Calculated properties

KCu$_{2}$MoBr$_{8}$ (P-1) by HSE06 hybrid DFT -> maximum absolute local magnetic moment on Mo (atomic-sphere integration) 2.24 μB, maximum absolute local magnetic moment on Cu (atomic-sphere integration) 0.56 μB
Sr3YFeO6 (R-3c) by HSE06 hybrid DFT -> maximum absolute local magnetic moment on Fe (atomic-sphere integration) 4.01 μB, maximum absolute local magnetic moment on O (atomic-sphere integration) 0.11 μB